Simulation summary

1. Co8Pt3 (C2/m, #12): r²SCAN distance to the convex hull 54 meV/atom, atomisation energy per atom 5.05 eV per atom, DOS(E_F) 0.79 per eV per atom, bare linear specific-heat coefficient γ_b 20.6 mJ/(mol K²), density ρ 13.06 g/cm3, ΔH_f (incl. SOC) -0.061 eV per atom
2. Sc8FeBi2 (Immm, #71): r²SCAN distance to the convex hull 144 meV/atom, atomisation energy per atom 4.01 eV per atom, DOS(E_F) 0.74 per eV per atom, bare linear specific-heat coefficient γ_b 19.4 mJ/(mol K²), density ρ 5.61 g/cm3, ΔH_f (incl. SOC) -0.215 eV per atom
3. Ti3C2 (C2/m, #12): r²SCAN distance to the convex hull 0.0 meV/atom, atomisation energy per atom 6.76 eV per atom, DOS(E_F) 0.42 per eV per atom, bare linear specific-heat coefficient γ_b 5.00 mJ/(mol K²), density ρ 4.59 g/cm3
4. ZrNb2Fe9 (R-3m, #166): r²SCAN distance to the convex hull 31 meV/atom, atomisation energy per atom 5.08 eV per atom, DOS(E_F) 0.65 per eV per atom, bare linear specific-heat coefficient γ_b 18.4 mJ/(mol K²), density ρ 7.92 g/cm3
5. Tm3Rh3Ga8 (Immm, #71): r²SCAN distance to the convex hull 39 meV/atom, DOS(E_F) 0.50 per eV per atom, bare linear specific-heat coefficient γ_b 16.7 mJ/(mol K²), density ρ 9.35 g/cm3
6. PdAgAuAl (P4mm, #99): r²SCAN distance to the convex hull 60 meV/atom, atomisation energy per atom 3.94 eV per atom, DOS(E_F) 0.28 per eV per atom, bare linear specific-heat coefficient γ_b 2.64 mJ/(mol K²), density ρ 11.46 g/cm3, ΔH_f (incl. SOC) -0.447 eV per atom
7. Ba3AgSn3 (C2/m, #12): r²SCAN distance to the convex hull 22 meV/atom, atomisation energy per atom 3.39 eV per atom, DOS(E_F) 0.40 per eV per atom, bare linear specific-heat coefficient γ_b 6.51 mJ/(mol K²), density ρ 5.70 g/cm3, ΔH_f (incl. SOC) -0.714 eV per atom
8. Ca4MnTa3N8 (R-3m, #166): r²SCAN distance to the convex hull 40 meV/atom, atomisation energy per atom 5.94 eV per atom, DOS(E_F) 0.25 per eV per atom, bare linear specific-heat coefficient γ_b 9.4 mJ/(mol K²), density ρ 7.45 g/cm3, ΔH_f (incl. SOC) -1.323 eV per atom
9. La2IrGe3 (P6/mmm, #191): r²SCAN distance to the convex hull 0.0 meV/atom, atomisation energy per atom 5.37 eV per atom, DOS(E_F) 0.45 per eV per atom, bare linear specific-heat coefficient γ_b 6.36 mJ/(mol K²), density ρ 8.29 g/cm3, ΔH_f (incl. SOC) -0.933 eV per atom
10. La3ScZn4 (P4/mmm, #123): r²SCAN distance to the convex hull 33 meV/atom, atomisation energy per atom 3.03 eV per atom, DOS(E_F) 1.01 per eV per atom, bare linear specific-heat coefficient γ_b 19.04 mJ/(mol K²), density ρ 6.19 g/cm3
11. Y2Ni7P4 (Pmn2_1, #31): r²SCAN distance to the convex hull 0.0 meV/atom, atomisation energy per atom 5.12 eV per atom, DOS(E_F) 0.54 per eV per atom, bare linear specific-heat coefficient γ_b 16.5 mJ/(mol K²), density ρ 6.92 g/cm3
12. Zr6Ru7Al16 (Fm-3m, #225): r²SCAN distance to the convex hull 23 meV/atom, atomisation energy per atom 5.38 eV per atom, DOS(E_F) 0.53 per eV per atom, bare linear specific-heat coefficient γ_b 36.5 mJ/(mol K²), density ρ 6.03 g/cm3
13. Sc2ZrRu5Si2 (P4/mbm, #127): r²SCAN distance to the convex hull 23 meV/atom, atomisation energy per atom 6.20 eV per atom, DOS(E_F) 0.65 per eV per atom, bare linear specific-heat coefficient γ_b 15.3 mJ/(mol K²), density ρ 7.89 g/cm3
14. CaLaPt2As2 (P-3m1): r²SCAN distance to the convex hull 1 meV/atom, atomisation energy per atom 5.16 eV per atom, DOS(E_F) 0.22 per eV per atom, bare linear specific-heat coefficient γ_b 3.12 mJ/(mol K²), density ρ 9.05 g/cm3, ΔH_f (incl. SOC) -1.294 eV per atom
15. Pd2CuIn4 (R-3m, #166): r²SCAN distance to the convex hull 111 meV/atom, atomisation energy per atom 3.41 eV per atom, DOS(E_F) 0.40 per eV per atom, bare linear specific-heat coefficient γ_b 6.65 mJ/(mol K²), density ρ 8.44 g/cm3
16. La7Ir5In6Ge3 (P-6, #174): r²SCAN distance to the convex hull 6 meV/atom, atomisation energy per atom 5.07 eV per atom, DOS(E_F) 0.77 per eV per atom, bare linear specific-heat coefficient γ_b 38.0 mJ/(mol K²), density ρ 9.25 g/cm3, ΔH_f (incl. SOC) -0.818 eV per atom
17. TiTa2S4 (C2/m, #12): r²SCAN distance to the convex hull 73 meV/atom, atomisation energy per atom 5.95 eV per atom, DOS(E_F) 0.42 per eV per atom, bare linear specific-heat coefficient γ_b 7.00 mJ/(mol K²), density ρ 7.30 g/cm3, ΔH_f (incl. SOC) -1.319 eV per atom
18. LaMn10Si2 (C2, #5): r²SCAN distance to the convex hull 89 meV/atom, atomisation energy per atom 3.66 eV per atom, DOS(E_F) 0.75 per eV per atom, bare linear specific-heat coefficient γ_b 23.0 mJ/(mol K²), density ρ 6.28 g/cm3
19. ScRu2Al10 (Cmcm): r²SCAN distance to the convex hull 3 meV/atom, atomisation energy per atom 4.56 eV per atom, DOS(E_F) 0.29 per eV per atom, bare linear specific-heat coefficient γ_b 9.0 mJ/(mol K²), density ρ 4.19 g/cm3
20. Fe(PO4)F (C2/c, #15): r2SCAN+U distance to the convex hull 144 meV/atom, DOS(E_F) 0.25 per eV per atom, bare linear specific-heat coefficient γ_b 4.20 mJ/(mol K²), density ρ 3.31 g/cm3
21. Cu3In2Cr4Se12 (C2/m, #12): r²SCAN distance to the convex hull 50 meV/atom, atomisation energy per atom 3.51 eV per atom, DOS(E_F) 0.52 per eV per atom, bare linear specific-heat coefficient γ_b 25.8 mJ/(mol K²), density ρ 5.83 g/cm3
22. MnCo6P4 (P-6m2, #187): r²SCAN distance to the convex hull 8 meV/atom, atomisation energy per atom 4.61 eV per atom, DOS(E_F) 0.49 per eV per atom, bare linear specific-heat coefficient γ_b 12.6 mJ/(mol K²), density ρ 7.30 g/cm3
23. Fe3Ni12Ge (P4/mmm, #123): r²SCAN distance to the convex hull 8 meV/atom, atomisation energy per atom 4.76 eV per atom, DOS(E_F) 0.59 per eV per atom, bare linear specific-heat coefficient γ_b 22.2 mJ/(mol K²), density ρ 8.98 g/cm3
24. HgTl2S (R3m, #160): r2SCAN+rVV10 distance to the convex hull 46 meV/atom, atomisation energy per atom 2.40 eV per atom, DOS(E_F) 0.10 per eV per atom, bare linear specific-heat coefficient γ_b 0.92 mJ/(mol K²), density ρ 8.98 g/cm3, ΔH_f (incl. SOC) -0.203 eV per atom
25. CoNi14Al (Amm2, #38): r²SCAN distance to the convex hull 45 meV/atom, atomisation energy per atom 4.66 eV per atom, DOS(E_F) 1.09 per eV per atom, bare linear specific-heat coefficient γ_b 41.0 mJ/(mol K²), density ρ 8.84 g/cm3
26. Mn2Si (Pnma, #62): r²SCAN distance to the convex hull 78 meV/atom, atomisation energy per atom 3.98 eV per atom, DOS(E_F) 0.44 per eV per atom, bare linear specific-heat coefficient γ_b 3.12 mJ/(mol K²), density ρ 6.17 g/cm3; vs measured: Mn2Si (phase not stated): density 6.2 g/cm³ (288 K)
27. Sr2MgIn3Ga4 (P-4m2): r²SCAN distance to the convex hull 34 meV/atom, atomisation energy per atom 2.81 eV per atom, DOS(E_F) 0.26 per eV per atom, bare linear specific-heat coefficient γ_b 6.1 mJ/(mol K²), density ρ 5.56 g/cm3
28. SrTaIr2Al (I-4m2, #119): r²SCAN distance to the convex hull 53 meV/atom, atomisation energy per atom 6.19 eV per atom, DOS(E_F) 0.67 per eV per atom, bare linear specific-heat coefficient γ_b 7.90 mJ/(mol K²), density ρ 11.25 g/cm3, ΔH_f (incl. SOC) -0.666 eV per atom
29. VMn6Al5 (Immm, #71): r²SCAN distance to the convex hull 42 meV/atom, atomisation energy per atom 3.79 eV per atom, DOS(E_F) 0.55 per eV per atom, bare linear specific-heat coefficient γ_b 15.6 mJ/(mol K²), density ρ 5.11 g/cm3
30. CaAu8In2 (C2/m, #12): r²SCAN distance to the convex hull 64 meV/atom, atomisation energy per atom 3.40 eV per atom, DOS(E_F) 0.25 per eV per atom, bare linear specific-heat coefficient γ_b 6.4 mJ/(mol K²), density ρ 14.66 g/cm3, ΔH_f (incl. SOC) -0.281 eV per atom
31. ScNb4Ru5 (P4/mmm): r²SCAN distance to the convex hull 59 meV/atom, atomisation energy per atom 6.49 eV per atom, DOS(E_F) 0.92 per eV per atom, bare linear specific-heat coefficient γ_b 21.7 mJ/(mol K²), density ρ 9.63 g/cm3
32. Pt12Zn3Al (P4/mmm, #123): r²SCAN distance to the convex hull 4 meV/atom, atomisation energy per atom 5.21 eV per atom, DOS(E_F) 0.78 per eV per atom, bare linear specific-heat coefficient γ_b 29.6 mJ/(mol K²), density ρ 18.03 g/cm3, ΔH_f (incl. SOC) -0.427 eV per atom